At the r2SCAN level, Sc$_4$Fe$_3$In$_{16}$ (space group P4/mmm) shows a calculated band-gap energy of 0.00 eV.